Computed values

trigonal LaDyO3 in #156
functional: first-order quasi-harmonic phonons in HSE06 (with r2SCAN's k-mesh correction)
HSE06 volume at 300 K including vibrational effects: 15.12 Å³ per atom
fraction of the positive expansion contribution compensated by NTE modes (mode Grüneisen parameter γ_i < 0) at 300 K, calculated with HSE06: 0.00 %